Simulation summary

* AuCsS2Se (C2/c): r2SCAN+rVV10 principal EFG component V_zz at the S site 20.8 ×10²¹ V/m², η of the EFG at S 0.65, abs(C_Q) for S 34.9 MHz, frequency of the uppermost S NQR line 18.6 MHz
* C12H10Cl2N2 (P2_1/c): r2SCAN+rVV10 principal EFG component V_zz at the N site -9.64 ×10²¹ V/m², η of the EFG at N 0.26, abs(C_Q) for N 4.77 MHz, frequency of the uppermost N NQR line 3.88 MHz, principal EFG component V_zz at the Cl site 34.4 ×10²¹ V/m², η of the EFG at Cl 0.04